{"compound": "trigonal SiGe", "space_group": "#164", "method": "GFN1-xTB (tight binding)", "conventional cell volume [Å³]": 185.4, "number of formula units Z": 4}
{"compound": "ZnNS3", "space_group": "C2/m", "method": "DFT-LDA", "cell volume (Z = 4) [Å³]": 321.1}
{"compound": "hexagonal PbAt₂", "space_group": "#186", "method": "rev-vdW-DF2", "volume of the conventional unit cell [Å³]": 268.0, "number of atoms in the cell": 6}
{"compound": "monoclinic CuIrRu₈Ni₆", "space_group": "#12", "method": "HSE06 hybrid DFT", "unit cell volume (32 atoms) [Å³]": 394.6}
{"compound": "monoclinic K₃LaF₆", "space_group": "#12", "method": "HSE06 hybrid DFT", "unit cell volume [Å³]": 420.0, "number of atoms in the cell": 20, "volume per atom [Å³]": 21.00}
{"compound": "hexagonal CdS", "space_group": "#186", "method": "DFT (PBE)", "unit cell volume (Z = 4) [Å³]": 208.8, "volume per atom [Å³]": 26.10}
{"compound": "zircon ScVO₄", "method": "DFT (PBEsol)", "volume of the unit cell [Å³]": 279.6, "number of atoms in the cell": 24}
{"compound": "hexagonal HfC", "space_group": "#186", "method": "DFT (PBE)", "unit cell volume [Å³]": 125.8, "number of atoms in the cell": 8}
{"compound": "trigonal Co₉H", "space_group": "#164", "method": "r2SCAN meta-GGA", "volume of the unit cell (10 atoms) [Å³]": 100.1}
{"compound": "C16H8Se3", "space_group": "P212121", "method": "r2SCAN+D3(BJ)", "conventional cell volume (Z = 4) [Å³]": 1264}
{"compound": "rhombohedral Co₂RuAl₄", "space_group": "#160", "method": "r2SCAN meta-GGA", "unit cell volume (hexagonal axes, Z = 3) [Å³]": 284.7}
{"compound": "orthorhombic Na₂NiO₂", "space_group": "#71", "method": "vdW-DF-cx", "cell volume V [Å³]": 124.7, "number of formula units Z": 2, "volume per atom [Å³]": 12.47}
{"compound": "trigonal ZrTc₃Ga₂", "space_group": "#164", "method": "r2SCAN meta-GGA", "conventional cell volume [Å³]": 91.68, "number of formula units Z": 1}
{"compound": "orthorhombic TaNiGe", "space_group": "#62", "method": "r2SCAN+rVV10", "cell volume (12 atoms) [Å³]": 166.3}
{"compound": "tetragonal KHBr₂", "space_group": "#140", "method": "rSCAN", "cell volume (Z = 4) [Å³]": 440.3}
{"compound": "triclinic C₁₃H₁₄BrNO₃S", "space_group": "#2", "method": "r2SCAN+rVV10", "unit cell volume (66 atoms) [Å³]": 651.4}
{"compound": "monoclinic Ba₄Zr₄Al₁₄Te", "space_group": "#10", "method": "r2SCAN meta-GGA", "cell volume V (Z = 1) [Å³]": 638.0}
{"compound": "tetragonal WMo₂Tc₃Al", "space_group": "#129", "method": "r2SCAN meta-GGA", "unit cell volume [Å³]": 208.3, "number of atoms in the cell": 14}
{"compound": "monoclinic YPd₂In₂", "space_group": "#11", "method": "r2SCAN meta-GGA", "unit cell volume [Å³]": 212.9, "number of formula units Z": 2}
{"compound": "L12 ScPd₃", "method": "DFT (PBEsol)", "unit-cell volume (4 atoms) [Å³]": 61.42}
{"compound": "diamond cubic Si", "space_group": "Fd-3m", "method": "DFT (PBE)", "conventional cell volume [Å³]": 165.9, "number of atoms in the cell": 8}
{"compound": "AlAsO4", "space_group": "P21", "method": "r2SCAN meta-GGA", "cell volume (Z = 2) [Å³]": 174.7}
{"compound": "rhombohedral Cs₂PaTe₃O₁₂", "space_group": "#166", "method": "r2SCAN meta-GGA", "cell volume (hexagonal axes) [Å³]": 901.8, "number of atoms in the cell": 54}
{"compound": "monoclinic Rb₂Pu₂VSe₆", "space_group": "#12", "method": "r2SCAN+rVV10", "unit cell volume [Å³]": 677.2, "number of formula units Z": 2}